ML MoTe2 supported on Pt(110) by r2SCAN+rVV10 with HSE06 band edges (remark: this method failed a lab check: a barrier's change between two contacts, against spectra) -> n-type SBH 0.820 eV, p-type SBH 0.555 eV
Sc/BAs(001) Schottky contact by r2SCAN with HSE06 band edges (remark: this method failed a lab check: a barrier's change between two contacts on one III–V crystal; this method failed a lab check: a barrier's change between two nitrides or other such compounds on Si or Ge) -> n-type SBH 0.75 eV, p-type SBH 1.01 eV
NbC/Ge(111) Schottky contact by r2SCAN with HSE06 band edges (remark: this method failed its lab check) -> n-type SBH 0.47 eV, p-type SBH 0.19 eV
AuAl2/3C-SiC(001) Schottky contact by r2SCAN with HSE06 band edges (remark: this method failed its lab check) -> n-type SBH 0.60 eV, p-type SBH 1.62 eV
VSi2 on GaAs(001) by r2SCAN with HSE06 band edges (remark: this method failed a lab check: a barrier's change between two contacts on one III–V crystal; this method failed a lab check: a barrier's change between two nitrides or other such compounds on Si or Ge) -> n-type SBH 0.529 eV, p-type SBH 0.696 eV
Pt/H-terminated diamond(001) Schottky contact by r2SCAN with HSE06 band edges (remark: this method failed its lab check) -> n-type SBH 4.92 eV, p-type SBH 0.38 eV
AlSb(110) covered by LaZn(110) by r2SCAN+rVV10 with HSE06 band edges (remark: this method failed a lab check: a barrier's change between two metals on one substrate) -> n-type SBH 0.750 eV, p-type SBH 0.805 eV
P21/c Pt5Se4(001) on F-43m GaN(110) by r2SCAN+rVV10 with HSE06 band edges (remark: this method failed a lab check: a barrier's change between two metals on one substrate) -> n-type SBH 1.53 eV, p-type SBH 1.48 eV
Sc2O3(110) covered by NiSi2(111) by r2SCAN+rVV10 with HSE06 band edges (remark: this method failed a lab check: a barrier's change between two metals on one substrate) -> n-type SBH 1.63 eV, p-type SBH 4.05 eV
K2S3(100) covered by YB6(110) by r2SCAN+rVV10 with HSE06 band edges (remark: this method failed a lab check: a barrier's change between two metals on one substrate) -> n-type SBH 0.283 eV, p-type SBH 2.08 eV
In(101) on a LaPO4(010) (monazite structure) substrate by r2SCAN+rVV10 with HSE06 band edges -> n-type SBH 3.10 eV
SnO2(101) covered by Pt(111) by r2SCAN+rVV10 with HSE06 band edges (remark: this method failed a lab check: a barrier's change between two metals on one substrate) -> n-type SBH 0.554 eV, p-type SBH 2.30 eV
InP–Sc2O3 interface by r2SCAN with hybrid band edges (remark: a learned potential made the glass; this method failed its lab check) -> electron barrier from InP into Sc2O3 2.495 eV, hole barrier from InP into Sc2O3 1.953 eV
Y2Ti2O7(100) covered by Cu(100) by r2SCAN+rVV10 with HSE06 band edges (remark: this method failed a lab check: a barrier's change between two metals on one substrate) -> n-type SBH 1.36 eV, p-type SBH 3.15 eV
RhO2/AlSb(110) Schottky contact by r2SCAN with HSE06 band edges (remark: this method failed its lab check) -> n-type SBH 1.52 eV, p-type SBH 0.05 eV
TiSi/AlAs(001) Schottky contact by r2SCAN with HSE06 band edges (remark: this method failed a lab check: a barrier's change between two contacts on one III–V crystal; this method failed a lab check: a barrier's change between two nitrides or other such compounds on Si or Ge) -> n-type SBH 0.52 eV, p-type SBH 1.47 eV